compound  space group  theory  electronic density of states at the Fermi level N(E_F) [per eV per atom]
Sr2TaIr4Ge3  P-4m2, #115  r2SCAN  0.54